BaCa₃O₄ (space group Cmmm) by PBEsol+D3(BJ) => formation enthalpy -3.01 eV/atom
Mg₂Al₃TiS₈ (space group R3̄m) by DFT-r2SCAN => magnitude of C_Q(Al) 1.56 MHz, Al NQR frequency ν_NQR (highest line) 0.424 MHz, principal EFG component V_zz at the Ti site 7.94 ×10²¹ V/m², η_Q(Ti) 0.60, magnitude of C_Q(Ti) 47.4 MHz, Ti NQR frequency ν_NQR (highest line) 9.77 MHz
La2Mg4RhIr (space group Amm2), (001) surface, ending in half a plane of La over La and 2 Mg by DFT-r2SCAN => workfunction 2.64 eV
niobium diselenide (space group P6₃/mmc) by r2SCAN+rVV10 => exfoliation energy normalised by in-plane area 22.3 meV Å⁻², exfoliation energy 78 meV atom⁻¹, single-layer ionisation potential 5.60 eV, monolayer electron affinity 5.52 eV
YVCo3 (space group P-6m2) by DFT-r2SCAN => density 7.41 g/cm3, decomposition energy (negative if stable) 126 meV atom⁻¹, atomisation energy per atom 4.61 eV/atom, N(E_F) 0.75 per eV per atom
KCuThSe₂S (space group Cmcm) by r2SCAN+rVV10 => principal EFG component V_zz at the K site -0.23 ×10²¹ V/m², η_Q(K) 0.55, magnitude of C_Q(K) 0.328 MHz, K NQR frequency ν_NQR (highest line) 0.172 MHz, principal EFG component V_zz at the Cu site 0.54 ×10²¹ V/m², η_Q(Cu) 0.85
Mg2ZnSe2S (space group Cmc21) by DFT-r2SCAN => magnetization M 0.00 μ_B/atom
Zr₂MnPt₃Si₄ (space group P4̄m2) by DFT-r2SCAN => maximum spin moment within an atomic sphere 3.02 μ_B
NiPdSe₃ (space group P2₁/m) by DFT-r2SCAN => ρλ product along the least favorable axis 46.9 ×10⁻¹⁶ Ω m²
CoNiV₂Sb₄ (space group P3̄m1), (0001)-plane biaxial strain: +0.75% by PET-OMAD-S (machine-learned potential) => E(ε) − E(0) 0.936 meV atom⁻¹, mean in-plane stress σ_∥ (positive = tensile) 1.131 GPa
BaFeN₃ (space group C2/m) by DFT-r2SCAN => principal EFG component V_zz at the Ba site 4.02 ×10²¹ V/m², η_Q(Ba) 0.49, magnitude of C_Q(Ba) 22.9 MHz, Ba NQR frequency ν_NQR (highest line) 11.9 MHz, principal EFG component V_zz at the Fe site 10.7 ×10²¹ V/m², η_Q(Fe) 0.92
Cd₂Zn₄SeTe₅ (space group P3m1) by DFT-PBEsol (remark: doubtful: the gap is so narrow that the bands may be inverted) => hole effective mass m_h* harmonically averaged over directions 0.173 m0
Ba₃SnRuO₇ (space group I4mm) by DFT-r2SCAN => DOS at the Fermi level (SOC included) 0.19 per eV per atom
AgRhS₂ (space group R3m) by HSE06 with spin-orbit coupling where it matters, averaged at 300 K, over all directions => average hole effective mass (HSE06) 0.90 m0
Co₃RhSb₄ (space group P2/m), 121Sb Mössbauer spectrum by DFT-r2SCAN => average isomer shift relative to InSb 1.13 mm/s
CuInW₂O₈ (space group C2/c), In antisite on the Cu site, in the growth limit that most favours this defect by r2SCAN with HSE06 band edges (remark: further charges may be stable) => formation energy in the +2 charge state with the Fermi level at the valence band maximum -0.68 eV